Simulation summary

| Formula | Space group | Theory | Remark | Result |
|---|---|---|---|---|
| Mn2Pd8Al | C2/m | r²SCAN | - | logarithmic volume derivative of the magnetic moment 0.35; bulk modulus of elasticity 163 GPa |
| CoRh2Ga3 | P4/mmm | r²SCAN | - | logarithmic volume derivative of the magnetic moment 2.20; bulk modulus of elasticity 195 GPa |
| Sc4Co5Al | P4/mmm | r²SCAN | - | logarithmic volume derivative of the magnetic moment 2.09; bulk modulus of elasticity 107 GPa |
| ScZrTiIn | P4/nmm | r²SCAN | - | logarithmic volume derivative of the magnetic moment 3.99; bulk modulus of elasticity 82.7 GPa |
| Sr2RuTaO6 | Fm-3m | r²SCAN | - | logarithmic volume derivative of the magnetic moment 0.02; bulk modulus of elasticity 191 GPa |
| Sr3Ga2TaO9 | P-3m1 | r²SCAN | - | logarithmic volume derivative of the magnetic moment 0.15; bulk modulus of elasticity 172 GPa |
| Ni4Ir3 | I4/mmm | r²SCAN | - | logarithmic volume derivative of the magnetic moment 2.20; bulk modulus of elasticity 251 GPa |
| Y2NiRhO6 | P2_1/c | r²SCAN+U | - | logarithmic volume derivative of the magnetic moment 0.57 |
| La2ScAs2 | P4/mbm | r²SCAN+rVV10 | - | logarithmic volume derivative of the magnetic moment 1.91; bulk modulus of elasticity 73.2 GPa |
| YCo4Al | P-6m2 | r²SCAN | - | logarithmic volume derivative of the magnetic moment 0.88; bulk modulus of elasticity 135 GPa |
| CuZnCr4S8 | F-43m | r²SCAN | - | logarithmic volume derivative of the magnetic moment 0.54; bulk modulus of elasticity 95.8 GPa |
| BaPdSbO6 | P312 | r²SCAN | - | logarithmic volume derivative of the magnetic moment 0.08; bulk modulus of elasticity 88.9 GPa |
| Sr2MnPt4Sn3 | P-4m2 | r²SCAN | - | logarithmic volume derivative of the magnetic moment 0.31; bulk modulus of elasticity 94.6 GPa |
| AuSc4N3 | P6_3/mmc | r²SCAN | - | logarithmic volume derivative of the magnetic moment -0.14; bulk modulus of elasticity 161 GPa |
| Fe2Ni8Pd | C2/m | r²SCAN | - | logarithmic volume derivative of the magnetic moment 0.56; bulk modulus of elasticity 204 GPa |
| La3NiAl3Si2 | P-62m | r²SCAN | - | logarithmic volume derivative of the magnetic moment 9.61; bulk modulus of elasticity 74.3 GPa |
| Zr3CoNiIrAl3 | P-6 | r²SCAN | - | logarithmic volume derivative of the magnetic moment 3.89; bulk modulus of elasticity 152 GPa |
| Tm3Fe2Ge3 | Cmcm | r²SCAN | 4f moments left out | logarithmic volume derivative of the magnetic moment 0.89; bulk modulus of elasticity 96.4 GPa |
| CaAg6F12 | P1 | r²SCAN | - | logarithmic volume derivative of the magnetic moment 0.18; bulk modulus of elasticity 39.6 GPa |
| Y3NiTe | C2/m | r²SCAN+rVV10 | - | logarithmic volume derivative of the magnetic moment 2.84; bulk modulus of elasticity 59.6 GPa |
| Ta2Ni3Ru3 | Pmmm | r²SCAN | - | logarithmic volume derivative of the magnetic moment 9.64; bulk modulus of elasticity 267 GPa |
| La2MnRh3Sb4 | P-4m2 | r²SCAN | - | logarithmic volume derivative of the magnetic moment 0.39; bulk modulus of elasticity 106 GPa |
| FeRhSe2 | P-4m2 | r²SCAN+rVV10 | - | logarithmic volume derivative of the magnetic moment 0.22; bulk modulus of elasticity 35.2 GPa |